MACE-MPA-0 (machine-learned potential) gives Sc₂YLa₃O₉ in P3m1, #156 (remark: without LO-TO splitting) a top optical phonon of 629 cm-1. HSE06 predicts that IrTi₈Al₁₅O₄₀ in P1, #1 has a theoretical band gap with spin-orbit coupling of 2.65 eV, a density of 4.12 g/cm³ and an energy above competing phases of 38 meV/atom. HSE06 gives CrAl₆Ca₄O₁₆ in I-4, #82 an electronic permittivity of 2.56, a refractive index of 1.60, a birefringence of 0.003, a reflectance below the gap of 0.053 and an electronic polarisability of 32.7 Å³ per formula unit. r2SCAN+rVV10 predicts that a Sn₂AgSb₃(11-1) slab in Cc, #9 (top layer a half layer of AgSn, then 2 Sb) has a work function of 4.7 eV. r²SCAN gives AlZnB in P3m1, #156 a volume of 12 Å³/atom. r²SCAN predicts that Al₃Ca₂ in Fdd2, #43 has an energy of formation of -0.3 eV/atom. r²SCAN gives Ca2EuRuO6 in Pc a volume of 13 Å³/atom. r²SCAN gives InZn₄Pt₃Sr₂ in P-4m2, #115 an interband ε2 (0.5 eV) of 91, an interband ε2 (0.75 eV) of 60, an interband ε2 (1 eV) of 36, an interband ε2 (1.25 eV) of 24, an interband ε2 (1.5 eV) of 17 and an interband ε2 (2 eV) of 17. r2SCAN+rVV10 predicts that MgIn12Bi7 in R-3 has an electrons per atom (filled shells, In 5s) of 1.4, a band centre from the Fermi level (filled shells, In 5s) of -4.65 eV, an electrons per atom (filled shells, In 5p) of 1.7, an electrons per atom (filled shells, Bi 6s) of 1.8, a band centre from the Fermi level (filled shells, Bi 6s) of -10.71 eV and an electrons per atom (filled shells, Bi 6p) of 3.3. r²SCAN predicts that Au₅Ca₂Ge₂ in P4/mmm, #123 has an interband ε2 (0.5 eV) of 41, an interband ε2 (0.75 eV) of 56, an interband ε2 (1 eV) of 36, an interband ε2 (1.25 eV) of 28, an interband ε2 (1.5 eV) of 20 and an interband ε2 (2 eV) of 14. r2SCAN+rVV10 predicts that SrTiO₃(100) (Pm-3m) grown on AgScSe₂(10-14) (P-3m1) has a work of separation of 0.96 J/m², a shortest distance across of 2.18 Å and an interface dipole of -0.99 eV. r²SCAN gives Zn₂Y₃Ge₄ in C2/m, #12 an interband ε2 (0.5 eV) of 37, an interband ε2 (0.75 eV) of 39, an interband ε2 (1 eV) of 36, an interband ε2 (1.25 eV) of 29, an interband ε2 (1.5 eV) of 25 and an interband ε2 (2 eV) of 21.